First-principles data

1. MnGaTeO6 (C2/c): r2SCAN+U electric field gradient (EFG) Vzz at manganese nuclei -4.36 ×10²¹ V/m², asymmetry parameter of the electric field gradient at Mn 0.52, Mn NQCC (absolute value) 34.8 MHz, highest zero-field quadrupole resonance frequency of the Mn nuclei 9.97 MHz, electric field gradient (EFG) Vzz at gallium nuclei -6.92 ×10²¹ V/m², asymmetry parameter of the electric field gradient at Ga 0.45
2. (Al0.875Sc0.125)2O3 (R-3c), random-alloy phase: HSE06 calculated band gap in the presence of spin-orbit coupling 6.87 eV
3. Zn2Ti3O8 (P63mc): r²SCAN energy spacing of the two uppermost valence bands 0.00 eV
4. B4PAs2Sb (R3m): LDA harmonic mean of the directional hole effective masses 0.284 m_0
5. Hf5Ni2Pt (Ibam): r²SCAN DOS at the Fermi level (SOC included) 0.95 per eV per atom, E_coh (SOC) 6.08 eV/atom
6. Na4CeAc3S8 (R-3m): r2SCAN+rVV10 magnetic moment per atom 0.06 μB per atom
7. DyFe4Si2 (Pnnm): r²SCAN (remark: metallic, and in good metals electrons carry most of the heat) B/G ratio 1.80, longitudinal acoustic velocity 5.67 km s⁻¹, S-wave velocity VS 3.21 km s⁻¹, Debye-averaged speed of sound 3.57 km s⁻¹, Debye temperature (ΘD) 439 K, κph,min 1.1 W/mK
8. Pm-3m TmMg(110) on P63/mmc YCuO2(10-10): r2SCAN+rVV10 (remark: this method failed a lab check: work of separation) W_sep 1.99 J/m²
9. ilmenite-type ZnMnO3: r2SCAN+U centroid of the Zn-projected phonon DOS 174 1/cm, centroid of the Mn-projected phonon DOS 346 1/cm, centroid of the O-projected phonon DOS 472 1/cm
10. NpSe2Cl2 (C2/m): r2SCAN+rVV10 second-order elastic constant C44 6.5 GPa, second-order elastic constant C55 7.9 GPa, second-order elastic constant C66 16.3 GPa, second-order elastic constant C15 -0.3 GPa, second-order elastic constant C25 1.6 GPa, second-order elastic constant C35 0.9 GPa
11. La4Pt2Au5 (P2/m): r²SCAN DOS at the Fermi level (SOC included) 0.64 per eV per atom
12. ZnC8O4F4·4H2O (P-1): r²SCAN band gap Eg neglecting spin-orbit coupling (r2SCAN) 3.55 eV
13. SrZn2O3 (Immm): rigid-ion Morse (force field) lowest zone-centre optic mode frequency (negative when imaginary) 99.03 1/cm
14. HfNi4Au (F-43m): r²SCAN electric field gradient (EFG) Vzz at hafnium nuclei 0.00 ×10²¹ V/m², electric field gradient (EFG) Vzz at nickel nuclei -1.14 ×10²¹ V/m², asymmetry parameter of the electric field gradient at Ni 0.00, Ni NQCC (absolute value) 4.47 MHz, highest zero-field quadrupole resonance frequency of the Ni nuclei 2.23 MHz, electric field gradient (EFG) Vzz at gold nuclei 0.00 ×10²¹ V/m²
15. Ti2Ni (I4/mcm): r²SCAN (remark: The state that began with all its spins parallel has lost its moments, and lies 22 meV per spin above this order in r2SCAN, which is far less than parallel spins do in the model. So its spins don't follow the model, and none of these values can be relied on) mean-field transition temperature TMF 548 K, magnon bandwidth W 440 meV
16. YbCr2Si2 (I4/mmm), Zr_Yb defect, 1 in 5: optB86b-vdW (remark: 4f moments left out) DOS within ~0.4 eV of EF 0.825 states/eV per atom, degree of spin polarisation around EF 16.20 %, total spin moment ms of the cell 3.064 Bohr magnetons, largest local magnetic moment (spin contribution) 0.371 Bohr magnetons
17. NaZn4As3 (R-3m): HSE06 with spin–orbit coupling σa/τ (undoped, 600 K) 0.017 ×10¹⁸ per Ω m s, σa/τ (undoped, 900 K) 0.28 ×10¹⁸ per Ω m s, intrinsic c-axis conductivity per unit relaxation time (σc/τ) at T = 600 K 0.0057 ×10¹⁸ per Ω m s, intrinsic c-axis conductivity per unit relaxation time (σc/τ) at T = 900 K 0.083 ×10¹⁸ per Ω m s
18. Sr8Ag2Si (Cm): r²SCAN energy above the hull (EAH) 103 meV/atom, cohesive energy Ec 2.38 eV/atom, crystal density 3.40 g cm⁻³
19. Y4NS3 (I4/mmm): r²SCAN atomic volume 19.7 Å³ per atom
20. Fm-3m Pt(110) on Pm-3m MgAg(110), lattice match 2: r2SCAN+rVV10 W_sep 3.69 J/m², shortest distance across the interface 2.52 Å, CPD 1.25 eV
21. RbK2Br3 (P-3m1): SevenNet-l3i5+D3(BJ) (machine-learned potential) atomic volume 37.1 Å³ per atom
22. Cu2SnBr6 (R-3), 2D sheet, 2 layers: HSE06+D3 cleavage energy Ecl 0.18 J/m²
23. fluoborite (Mg3(BO3)F3), at 600 K: r²SCAN frequency at 50% cumulative lattice thermal conductivity for 100 nm grains 145 1/cm, frequency at 90% cumulative lattice thermal conductivity for 100 nm grains 330 1/cm
24. cubic Sc2O3, (H_i–Mg_Sc) defect complex: PBE0 pair binding energy for Mg_Sc^{×} + H_i^{•} → (Mg_Sc–H_i)^{•} (positive means attraction) 0.24 eV, pair binding energy for Mg_Sc′ + H_i^{•} → (Mg_Sc–H_i)^{×} (positive means attraction) 0.55 eV, pair binding energy for Mg_Sc′ + H_i′ → (Mg_Sc–H_i)′′ (positive means attraction) -0.21 eV